crystal  symmetry  theory  result
orthorhombic Te₃SeO₈  Ama2  HSE06+D3(BJ)  unit cell volume (48 atoms) 735.3 Å³
Zr3NiO  Cmcm  r2SCAN  unit cell volume (Z = 4) 320.7 Å³; volume per atom 16.03 Å³
tetragonal PuUBa₂O₆  I4/m  r2SCAN+U  unit cell volume (20 atoms) 343.6 Å³
orthorhombic Co₂LaSi₂  Fmmm  HSE06  unit cell volume (Z = 4) 315.1 Å³; volume per atom 15.75 Å³